Calculated properties

Q: What does PBEsol give for Ag₂Ga₂MgSr (P-3m1)?
A: The formation enthalpy is -0.3 eV/atom.

Task: estimate the r2SCAN result for Cs₂H₂O₁₄P₄Si (P-1).
Answer: hydrostatic pressure coefficient of the energy gap 148 meV/GPa, calculated bandgap volume deformation potential α_V -3.16 eV, calculated V(∂E_g^dir/∂V) -3.23 eV and bulk modulus −V(∂P/∂V) 21.4 GPa

Q: What does HSE06 give for Ti2W5 (C2/m)?
A: The calculated energy gap is 0.0 eV.

Task: estimate the r2SCAN+rVV10 result for As₂BaCaCd (Cmc2₁).
Answer: electron effective mass m_e* along the a direction 0.16 m_e, c-axis electron effective mass 0.82 m_e and electron effective mass along the b axis 1.1 m_e

Q: What does rMS-RPBEl give for Fe₆GaTl (P4/mmm) (+1.5% isotropic strain within the (001) plane)?
A: The DOS within ~0.2 eV of E_F is 0.452 states/eV per atom, the spin polarization near the Fermi level is -50.72 % and the maximum atom-resolved spin moment is 2.578 μ_B.

Q: What does HSE06 give for O 1s in spinel manganese ferrite?
A: The electron binding energy with the valence band edge E_v taken as zero is 527.97 eV.

Task: estimate the full matrix elements in PBEsol, on HSE06's bands result for LiErCl4 (P2/c).
Answer: mobility of electrons from a full-matrix-element calculation 4 cm2/V·s

Q: What does r2SCAN give for Y4Ni3Pt (Pm)?
A: The formation enthalpy is -0.6 eV/atom.

Task: estimate the r2SCAN result for a neutral Zn monovacancy in GaLaZn (P6₃/mmc) (Zn-rich limit) (remark: Another defect let the crystal relax to a form that is 20 meV per atom lower, so the crystal is unstable at 0 K, and these numbers are for the undistorted form).
Answer: unrelaxed defect formation energy 1.54 eV

Task: estimate the r2SCAN+rVV10 result for ClHMgS (P6₃mc).
Answer: calculated band gap of the monolayer 4.32 eV

Task: estimate the r2SCAN+rVV10 result for S₈Sb₃Tl₃Zr (R-3m).
Answer: average volume per atom 26 Å³/atom

Task: estimate the HSE06 result for Ge3P4 (Pnma).
Answer: calculated minimum direct band gap 1.20 eV and density ρ 2.98 g cm⁻³

Q: What does r2SCAN give for Cu₂HfSe₃ (C2/m)?
A: The density ρ is 7.18 g cm⁻³, the signed distance to the hull of all other phases (positive above) is 0 meV atom⁻¹ and the E_coh is 4.48 eV/atom.

Task: estimate the PBEsol result for scheelite yttrium niobate (+1% isotropic strain within the (001) plane).
Answer: calculated minimum vertical band gap 3.960 eV
As measured, unstrained YNbO4 (C2/c) has a band gap of 4.1 eV.

Task: estimate the r2SCAN result for the 189Os Mössbauer spectrum of Ac2AgOsO8 (P-1).
Answer: osmium isomer shift δ_IS (rel. to Ir-189 source) -2.16 mm/s

Task: estimate the PBEsol result for AgRu₂W (Ama2).
Answer: minimum optical phonon frequency ω_min at the Γ point (imaginary modes negative) 69.99 1/cm, λ_ep 0.504 and electronic mean free path ℓ at room temperature 3.541 nm